1. Hf2S3Se [Pm], sheet, 4 layers: GAM computed band gap 0.8 eV
2. Br4In2KNa [No. 10]: r2SCAN+rVV10 average atomic basin volume of potassium from Bader analysis 20.6 Å^3, average atomic basin volume of sodium from Bader analysis 10.4 Å^3, average atomic basin volume of indium from Bader analysis 31.8 Å^3, average atomic basin volume of bromine from Bader analysis 42.2 Å^3
3. BiBr6CsMg [No. 149]: r2SCAN+rVV10 minimum Mg–Br interatomic distance 2.68 Å, minimum Bi–Br interatomic distance 2.86 Å, minimum Cs–Br interatomic distance 3.56 Å
4. AgCs2F6Rh [No. 225]: DFT (PBEsol) Poisson's ratio (Voigt–Reuss–Hill average) 0.358, longitudinal sound velocity v_l (polycrystalline) 3.571 km s⁻¹, v_t (polycrystal) 1.680 km s⁻¹, Debye temperature from elastic constants 219.3 K